Formula	Symmetry	System	Method	ΔM_tot of the cell on adding one N atom [Bohr magnetons]
TiHfC2	#166	point defect N_i	r²SCAN	0.00